DFT results

Calculations on KEuP3O9 (space group P-6c2) with DFT-r2SCAN yield an effective mass of conduction electrons within the a–b plane of 0.52 m₀ and an effective mass of electrons along the crystallographic c axis of 0.57 m₀.
With DFT-r2SCAN, we obtain for Lu5Rh3 (space group P63/mcm) a zz component of the Rh electric-field-gradient tensor in its principal axis system of -7.49 ×10²¹ V/m² and a η of the EFG at Rh of 0.18.
Calculations on Ag2PdO2 (space group C2/m) with DFT-r2SCAN yield a heat of formation of -0.3 eV per atom.
Calculations on Y2MgSe4 spinel (ion: Mg, by: vacancy, directions: 1) with a search for hops corrected in HSE06 (with a learned potential, which alone relaxed some or all structures) yield a Mg vacancy migration barrier along the lowest-energy path (HSE06) of 0.36 eV.
With r2SCAN+rVV10, we obtain for Sr6Sb2PS (space group P21/c) a mean atoms-in-molecules (AIM) basin volume for Sr of 23.2 Å³, a mean atoms-in-molecules (AIM) basin volume for Sb of 65.1 Å³, a mean atoms-in-molecules (AIM) basin volume for P of 43.9 Å³ and a mean atoms-in-molecules (AIM) basin volume for S of 38.1 Å³.
Calculations on CrPd5 (space group P-62m) with DFT-r2SCAN yield a bulk elastic modulus of 170 GPa.
Calculations on Mn3Fe5 (space group Cmmm) with DFT-r2SCAN yield an elastic stiffness constant C11 of 236 GPa, an elastic stiffness constant C12 of 24.1 GPa, an elastic stiffness constant C13 of 118 GPa, an elastic stiffness constant C22 of 229 GPa, an elastic stiffness constant C23 of 101 GPa and an elastic stiffness constant C33 of 142 GPa.
With SOGGA, we obtain for a palladium-on-rhodium substitution (Pd_Rh) in Sr6Rh2Ag (space group P-31m) (dopant: Pd, 25%) a D(E) averaged from about 0.4 eV below to about 0.4 eV above EF of 0.587 states/eV per atom.